Formula	Symmetry	Functional	Result
CaLiZrIn	F-43m	r2SCAN meta-GGA	unit cell volume (16 atoms) 383.8 Å³; volume per atom 23.99 Å³
Zr2SbO2	Fmmm	r2SCAN meta-GGA	unit cell volume (Z = 4) 316.3 Å³